formula & symmetry & method & cell volume V (10 atoms) [Å³] \\
\hline
CuTi4 & I4/m & MACE-MPA-0 (machine-learned potential) & 159.8 \\